formula, symmetry, case, method, work function Φ [eV]
CsBaLaTe₇, "Cmcm, No. 63", (010) surface, r2SCAN+rVV10, 5.3
Cu₂MgSnTe₄, "I4̄2m, No. 121", "(110) surface, outermost layer Cu₂Te₂, subsurface MgSnTe₂", r2SCAN+rVV10, 5.4
ScTiNi₂Sn₂, "R3m, No. 160", "(0001) surface, outermost layer Sn, subsurface Ni", r2SCAN, 4.6
ScCoSn, "Pnma, No. 62", (210) surface, r2SCAN, 3.9
TaNb₂Mn₃, "P4/mmm, No. 123", "(001) surface, outermost layer Nb, subsurface Mn and Nb", r2SCAN, 4.3
NbPt2Zn, P4/mmm, "(101) surface, ending in Pt over Nb", r2SCAN, 4.9
CoCuSn₂, "P3̄m1, No. 164", "(101̄0) surface, 3.4 Å slab", LDA, 4.5
NbWMo₂B₄, "Amm2, No. 38", "(100) surface, outermost layer MoB, subsurface WB", r2SCAN, 4.3